DFT results

Within GGA-PBEsol, LiHfRhPb (F4̄3m) is found to have a conventional cell volume of 268.9 Å³ and a number of atoms in the cell of 16.
Within GGA-PBEsol, CdAl₂S₄ (C2) is found to have a conventional cell volume of 309.4 Å³ and a number of atoms in the cell of 14.